Calculated properties

| crystal | space group | system | method | result |
|---|---|---|---|---|
| CoAgF6 | No. 2 | at T = 300 K | r2SCAN+U+rVV10 | third- to second-order force ratio F_3/F_2 in percent at classical thermal displacements 20; four-phonon share of heat-carrying phonon scattering in per cent 14; coherence contribution to lattice thermal conductivity in percent 8 |
| AuPdHfSc | No. 216 | - | r2SCAN | mean Bader charge on scandium atoms 1.63 e; mean Bader charge on hafnium atoms 1.67 e; mean Bader charge on palladium atoms -1.50 e; mean Bader charge on gold atoms -1.80 e |
| Al3Sc | No. 166 | - | r2SCAN | ω_p 4.2 eV; Fermi-surface rms of the electron group velocity 0.64 ×10⁶ m/s; spin-summed Fermi-level DOS 0.27 per eV per atom; electron-phonon interaction constant λ_el-ph 0.22; λ_tr 0.22; λ_tr-weighted median phonon energy 29 meV |
| Ga2AsP(100) [P-4m2] [zincblende (110)]/Se(10-10) [P3_121] stack | - | - | r2SCAN+rVV10 | work of separation 0.44 J/m2; shortest interatomic distance across the interface 2.28 angstrom; interfacial dipole 0.13 eV |